DFT results

According to r2SCAN meta-GGA, La3RuIn3Ge2 (P-62m) has a formation energy of -0.75 eV per atom.

At the r2SCAN meta-GGA level, Ni5GaAs (P4/mmm) shows a formation energy of -0.29 eV per atom.

According to r2SCAN meta-GGA, Fe5Al8 (I-43m) has a formation energy of -0.21 eV per atom.

At the PET-OMat-S (machine-learned potential) level, Zr2PtAl3 (Cmmm) shows a formation energy of -0.67 eV per atom.

According to r2SCAN+rVV10, TaPdSe5 (Cmcm) has a formation energy of -0.57 eV per atom.

At the r2SCAN meta-GGA level, lacunar spinel GaNb4Se8 shows a formation energy of -0.97 eV per atom.

According to r2SCAN meta-GGA, Y2CoSi3 (P6/mmm) has a formation energy of -0.78 eV per atom.

According to r2SCAN meta-GGA, Ti5Zn2GaN2 (P-6m2) has a formation energy of -0.98 eV per atom.